We ran r2SCAN + SOC on tetragonal TaP [I41md] (remark: The undoped crystal's own electrons and holes change the coefficient by 10 μV/K or more up to 10²⁰ per cm³ at 300 K, up to 10²⁰ at 600 K and up to 10²¹ at 900 K, and the second set's often at heavier doping and lower temperature too. Those values, of which some even have their sign reversed, hang on the overlap, and on giving electrons and holes the same relaxation time. r2SCAN can close a real gap. HSE06 gives these bands no gap) and found that its ratio of electrical conductivity to relaxation time at 300 K without doping is 17 ×10¹⁸ per Ω m s, its ratio of electrical conductivity to relaxation time at 600 K without doping is 29 ×10¹⁸ per Ω m s and its ratio of electrical conductivity to relaxation time at 900 K without doping is 42 ×10¹⁸ per Ω m s. We ran r2SCAN+rVV10 on monoclinic Cs2Sc2UTe6 [C2/m] and found that its Sc–Te nearest-neighbor distance is 2.94 Å, its U–Te nearest-neighbor distance is 3.05 Å and its Cs–Te nearest-neighbor distance is 3.76 Å. We ran r2SCAN with HSE06 band edges on Cl on O's site in YCoO3 [Pnma] (site 8d at 0.2 0.55 0.69) and found that its zero-phonon line for hole capture in charge state 0 is 2.48 eV, its lattice relaxation energy for hole capture by the 0 charge state is 0.25 eV, its average phonon energy for hole capture in charge state 0 is 60 meV, its lower limit of the Huang-Rhys parameter for hole capture at q = 0 is 4.1, its classical hole capture barrier (q = 0) is 5.02 eV and its PL peak position for radiative hole capture by the 0 charge state is 2.23 eV. When In2SiS [I-42d] is calculated with HSE06+D3, the calculated bandgap energy is 1.42 eV. We ran DFT (r2SCAN) on In3O4 [Fd-3m] and found that its crystal density is 6.82 g/cm3, its formation energy with respect to competing phases is 116 meV atom⁻¹, its cohesive energy per atom is 4.28 eV atom⁻¹ and its N(EF) is 0.19 per eV per atom. We ran r2SCAN+U on the (0 0 1) surface plane of tetragonal Mg7NiO8 [P4/mmm] (top layer Mg2O2, then Mg2O2 and MgNiO2, from the bulk band edges) and found that its surface electron affinity is 0.97 eV. We ran DFT (r2SCAN) on tetragonal In4AlSb4As [I-4m2] and found that its cell volume per atom is 32.6 Å^3/atom. We ran OFR2 on CdScRhPt [F-43m] and found that its electronic density of states near the Fermi level (within about 0.2 eV) is 0.535 states/eV per atom and its mean Fermi speed is 3.941 10⁵ m/s. We ran DFT (r2SCAN) on NbRuSi [Ima2] and found that its bare conduction-electron plasma energy Ep is 2.05 eV, its minimum principal-axis bare plasma energy ħω_p,min is 1.34 eV, its lowest plasmon frequency is 22.84 eV, its fraction of incident sunlight absorbed by an opaque specimen is 43 %, its T_lum (film thickness 10 nm) is 15 % and its width of the photon-energy range with hyperbolic dispersion is 0.00 eV. When NiSnTaO6 [P42nm] is calculated with r2SCAN+U, the cell volume per atom is 11.2 Å^3/atom. When ScAuGe [F-43m] is calculated with DFT (r2SCAN), the effective LO phonon energy ħω_LO is 27 meV. When the (11-20) surface plane of rhombohedral Ga2Al3P5 [R3m] (5.8 Å film) is calculated with DFT (PBEsol), the surface formation energy is 1.00 J/m². When hexagonal IrAl3 [P63/mmc] is calculated with DFT (r2SCAN), the bare conduction-electron plasma energy Ep is 3.43 eV, the minimum principal-axis bare plasma energy ħω_p,min is 3.34 eV, the lowest plasmon frequency is 19.53 eV, the fraction of incident sunlight absorbed by an opaque specimen is 62 %, the T_lum (film thickness 10 nm) is 37 % and the width of the photon-energy range with hyperbolic dispersion is 0.00 eV. When rhombohedral InZrSeS [R3m] is calculated with DFT (r2SCAN), the principal EFG component Vzz at the In site is 10.0 ×10²¹ V/m², the ηQ(In) is 0.00, the In NQCC (absolute value) is 187 MHz, the highest nuclear quadrupole resonance frequency of indium is 31.2 MHz, the principal EFG component Vzz at the Zr site is -2.41 ×10²¹ V/m² and the ηQ(Zr) is 0.00. We ran r2SCAN shifted to the HSE06 gap on cotunnite HfO2 and found that its refractive index n (λ → ∞) is 2.22, its high-frequency dielectric constant ε∞ is 4.94, its 589 nm refractive index is 2.26, its Δn (long-wavelength limit) is 0.025, its Δn(589 nm) is 0.027 and its constringence is 49. As measured, HfO2 (phase not stated) has a refractive index of 2.122 (at 589 nm) and an electronic permittivity of 4 (from refractive index squared). We ran DFT (r2SCAN) on tetragonal La2SiO2 [I4/mmm] and found that its calculated bandgap energy is 0.13 eV.